Calculated properties

Task: estimate the r²SCAN result for Mg₂Zn₁₆Ga (space group R3m, #160).
Answer: ⟨V_Bader⟩(Mg) 7.2 Å3, ⟨V_Bader⟩(Zn) 16.2 Å3 and ⟨V_Bader⟩(Ga) 18.8 Å3

Task: estimate the r2SCAN+rVV10 result for GeNbTe₄ (space group Cmc2₁, #36).
Answer: ⟨V_Bader⟩(Ge) 18.3 Å3, ⟨V_Bader⟩(Nb) 15.1 Å3 and ⟨V_Bader⟩(Te) 33.9 Å3

Q: What does r²SCAN give for Mg₄RhPdGe₂ (space group P-6m2, #187)?
A: The ⟨V_Bader⟩(Mg) is 6.7 Å3, the ⟨V_Bader⟩(Rh) is 34.2 Å3, the ⟨V_Bader⟩(Pd) is 31.5 Å3 and the ⟨V_Bader⟩(Ge) is 23.9 Å3.

Task: estimate the r²SCAN result for BaAu2As2 (space group C2/m).
Answer: ⟨V_Bader⟩(Ba) 26.2 Å3, ⟨V_Bader⟩(Au) 25.0 Å3 and ⟨V_Bader⟩(As) 22.9 Å3